{"compound": "RaEuCuFeO5", "space_group": "P4mm", "method": "r2SCAN+U", "E above hull [meV atom⁻¹]": 0.0, "mass per unit volume [g/cm³]": 7.90, "formation energy E_f calculated with spin–orbit coupling (SOC) [eV per atom]": -2.268}
{"compound": "LaAgSnSe3", "space_group": "#62", "method": "r2SCAN+rVV10", "E above hull [meV atom⁻¹]": 96, "E_coh per atom [eV per atom]": 4.27, "mass per unit volume [g/cm³]": 6.38, "formation energy E_f calculated with spin–orbit coupling (SOC) [eV per atom]": -1.100}
{"compound": "Mg14ZnVO16", "space_group": "#123", "method": "r2SCAN+U", "E above hull [meV atom⁻¹]": 25, "mass per unit volume [g/cm³]": 3.94}
{"compound": "K4LaAc3Se8", "space_group": "#166", "method": "r2SCAN+rVV10", "E above hull [meV atom⁻¹]": 2, "E_coh per atom [eV per atom]": 4.66, "mass per unit volume [g/cm³]": 4.99, "formation energy E_f calculated with spin–orbit coupling (SOC) [eV per atom]": -2.092}